Calculated properties

| Formula | Space group | System | Method | Remark | Result |
|---|---|---|---|---|---|
| BaCaZnAs2 | Cmc2_1 | - | r²SCAN+rVV10 and r²SCAN | - | centre of the most intense infrared absorption band 183 cm⁻¹; integrated intensity of the strongest infrared absorption band 381 km/mol; sum of infrared (IR) band intensities 1413 km/mol; highest polar longitudinal optical phonon frequency 255 cm⁻¹ |
| Sc3Rh4In | R-3m | - | r2SCAN | - | unscreened Drude plasma frequency ħω_p 2.36 eV; lowest plasmon energy 12.06 eV; −Re(ε)/Im(ε) at a wavelength of 633 nm 0.27; solar absorptance of an opaque sample 43 %; daylight transmittance of a 10 nm film 40 %; spectral extent of optical hyperbolicity 0.00 eV |
| Sc3SiTe2 | C2/m | - | r2SCAN | - | average volume per atom 23.9 A^3/atom |
| BaSr2Np3N8 | R3m | - | r2SCAN | - | effective density of states in the valence band at 300 K 1.1e+21 cm^-3; separation of the two highest valence bands in the VBM spin channel 0.01 eV; magnitude of the VBM offset between spin channels 0.05 eV |
| MgFe3(PO4)3 | P1 | - | r²SCAN+U | - | K_0 22 GPa |
| Cs2Zn3AcF12 | R-3m | - | r2SCAN | - | ΔE_f -2.99 eV atom⁻¹ |
| In2SnTe5 | P1 | - | PET-MAD-S 1.6 (machine-learned potential) | without LO-TO splitting | highest Γ-point phonon frequency 185 cm⁻¹ |
| ordered Ba0.5Ca0.5O | P4/mmm | - | LDA | - | average volume per atom 17.3 A^3/atom |
| P42/nmc ZrO2(100) on Pnma ScAlO3(001) | - | - | r²SCAN+rVV10 with HSE06 band edges | - | VBM of the film relative to the substrate -0.338 eV; CBM of the film relative to the substrate -1.18 eV |
| BaSrBiO4 | I4mm | - | r2SCAN | - | daylight transmittance of a 10 nm film 96 %; spectral extent of optical hyperbolicity 1.31 eV; average imaginary part of the interband relative permittivity (800–2500 nm) 0.00 |
| LaAg2GaS4 | I-4 | - | MACE-MPA-0 (machine-learned potential) | - | average volume per atom 25.6 A^3/atom |
| La3Ga2Si2 | C2/m | - | r2SCAN | - | 5d orbital population per La atom (occupied states) 2.2; E_F-referenced center of mass of the occupied La 5d partial DOS -2.17 eV; 4f orbital population per La atom (occupied states) 0.1; E_F-referenced center of mass of the occupied La 4f partial DOS -1.67 eV; 4s orbital population per Ga atom (occupied states) 1.0; E_F-referenced center of mass of the occupied Ga 4s partial DOS -6.81 eV |
| Sc3RhZn | Cmcm | - | r2SCAN | - | calculated E_g 0.00 eV |
| C6NH6Br3 | P21/m | -2% biaxial strain in the (001) plane | r²SCAN+D3(BJ) | doubtful | m_e* 2.43 m₀ |
| KBiTe2 | R-3m | - | PBEsol | - | K_0 28 GPa |
| stannite Ag2CdSnS4 | - | (102) surface, terminated by Ag2CdSnS4 over Ag2CdSnS4, from the bulk band edges | r²SCAN+rVV10 | - | surface ionization potential 5.92 eV |
| Be12W | I4/mmm | neutral antisite beryllium on the tungsten sublattice, 52-atom cell | PBEsol | - | DOS near E_F (about ±0.4 eV) 0.147 states/eV per atom |
| AlGaAs2(110) with a HfN overlayer | - | - | r2SCAN | - | specific interfacial energy 1.28 J/m^2 |
| Gd2Pd6In | P-3m1 | - | PBEsol | - | ΔE_f -0.71 eV atom⁻¹ |
| TaNbWSi6 | Fmm2 | (100) surface, 6.9 Å film | PBEsol | - | WF 4.17 eV |
| Ti4GeN2 | Cmcm | - | PBEsol+DMFT at 600 K with a fixed double counting, paramagnetic | - | E_g (DMFT, paramagnetic) 0.0 eV; m*/m_DFT from DMFT 1.19; DMFT electronic specific heat coefficient per formula unit 9.3 mJ/(mol K²); maximum DMFT instantaneous local moment √⟨m_z²⟩ 1.55 μ_B; largest long-lived local moment along one axis in paramagnetic DMFT 0.12 μ_B |
| β-Ga2O3 | C2/m | Be on Ga's site next to N on O's site | HSE06 | Be_Ga–N_O(+6) has rearranged away from the named sites; the host may rearrange around Be_Ga–N_O(+6); Be_Ga–N_O(+6) may not be converged | total magnetisation (charge state +6) 0 μ_B |
| ScZrNi2Al4 | Amm2 | - | r2SCAN | - | CIE 1976 lightness 78; a* -1; b* (CIELAB color) 7; chroma (C*_ab) 7 |
| stannite Cu2CdSnSe4 | I-42m | - | r²SCAN+D3(BJ)-ATM | - | ΔE_f -0.44 eV atom⁻¹ |